First-principles data

At the WC level, HfTiIr4Ga2 in Cmmm (remark: doubtful: it includes the strain energy of another functional's geometry) shows a ΔE_f of -0.79 eV per atom.
According to r2SCAN meta-GGA, PtAu2Zn in P4/mmm has a real permittivity ε′ at 633 nm of -2.4 and a dielectric loss factor ε″ at 633 nm wavelength of 25.